Simulation summary

Task: estimate the HSE06 hybrid DFT result for SrAuO2 (C2/m).
Answer: avg. NN distance at the Sr site (6 neighbors) 2.590 angstrom